First-principles data

At the GGA-PBEsol level, AgSnTa₆ (Pm3̄, no. 200) shows a volume of the conventional unit cell (8 atoms) of 142.4 Å³ and a volume per atom of 17.80 Å³. At the r²SCAN level, Mo₂Nb₄W₃ (P3̄m1, no. 164) shows a cell volume V (9 atoms) of 149.9 Å³. According to r²SCAN, L10 AuCu (P4/mmm, no. 123) has a cell volume V of 29.06 Å³ and a number of formula units Z of 1. According to r²SCAN, Ir₂RuV (Ama2, no. 40) has a unit-cell volume of 218.4 Å³, a number of formula units Z of 4 and a volume per atom of 13.65 Å³. According to r²SCAN, Sr2ZrSnO6 (P4/mbm) has a unit cell volume of 271.7 Å³ and a number of formula units Z of 2. According to HSE06+D3, Be2Br3I (Cm) has a unit cell volume of 375.0 Å³ and a number of formula units Z of 2. At the PET-OMAD-S (machine-learned potential) level, rock-salt SeSr shows a unit cell volume (8 atoms) of 238.0 Å³. At the r²SCAN level, CuEu₂H₆ (P3̄m1, no. 164) shows a cell volume (Z = 1) of 90.86 Å³ and a volume per atom of 10.10 Å³. At the r²SCAN level, Ag₁₁Sb (C2/m, no. 12) shows a cell volume V of 868.3 Å³ and a number of formula units Z of 4. According to r²SCAN+rVV10, Bi₃Lu₂ (P4/nmm, no. 129) has a unit cell volume of 291.7 Å³ and a number of atoms in the cell of 10. At the r²SCAN level, AgAsO₃ (C2/m, no. 12) shows a volume of the conventional unit cell (20 atoms) of 243.8 Å³. According to r²SCAN+SOC, AlC₂SnTi₄ (P6̄m2, no. 187) has a cell volume of 115.0 Å³, a number of formula units Z of 1 and a volume per atom of 14.37 Å³. According to GGA-PBEsol, Ni2GeSi (Pmm2) has a conventional cell volume of 48.28 Å³ and a number of formula units Z of 1. According to r²SCAN, Cd3Hg3Zn2Se8 (Cmm2) has a cell volume V of 877.6 Å³ and a number of formula units Z of 2. At the SevenNet-l3i5 (machine-learned potential) level, BCGa₂V₄ (Pm, no. 6) shows a cell volume of 98.29 Å³, a number of formula units Z of 1 and a volume per atom of 12.29 Å³. At the DFT-LDA level, Se₃Zr (P2₁/m, no. 11) shows a conventional cell volume (Z = 2) of 178.5 Å³ and a volume per atom of 22.31 Å³. According to PET-OMat-S (machine-learned potential), Co₂GePd₂Si₃ (Pm, no. 6) has a unit-cell volume (8 atoms) of 110.3 Å³ and a volume per atom of 13.79 Å³. At the r²SCAN level, Ir₃Sn₄ (R3̄m, no. 166) shows a volume of the unit cell (hexagonal axes) of 426.9 Å³, a number of atoms in the cell of 21 and a volume per atom of 20.33 Å³. At the DFT-LDA level, Al2O2Se (I4/mmm) shows a cell volume V (10 atoms) of 120.2 Å³. According to GGA-PBEsol, LaIrSi3 (I4mm) has a cell volume of 177.7 Å³, a number of formula units Z of 2 and a volume per atom of 17.77 Å³. At the GGA-PBE level, Al₂As₃B (I4̄m2, no. 119) shows a unit cell volume (12 atoms) of 242.1 Å³. At the HSE level, Cd₄HgSSe₄ (R3m, no. 160) shows a conventional cell volume (hexagonal axes) of 850.9 Å³ and a number of atoms in the cell of 30. According to vdW-DF-C09, GaIn₃N₃Sb (Pm, no. 6) has a unit cell volume of 153.8 Å³, a number of atoms in the cell of 8 and a volume per atom of 19.22 Å³. According to GGA-PBE, AsNiSc₄ (I422, no. 97) has a unit cell volume of 239.5 Å³, a number of formula units Z of 2 and a volume per atom of 19.96 Å³.